Calculated properties

crystal; space group; method; calculated band gap [eV]
PdYSb; F-43m; HSE06+D3; 0.45